With HSE06+D3, we obtain for Y2SSe2 [R-3m] a cell volume (hexagonal axes) of 412.3 Å³ and a number of atoms in the cell of 15. Calculations on C8H2O3Cl2 [C2/c] with r2SCAN+rVV10 yield a cell volume (Z = 4) of 738.6 Å³ and a volume per atom of 12.31 Å³.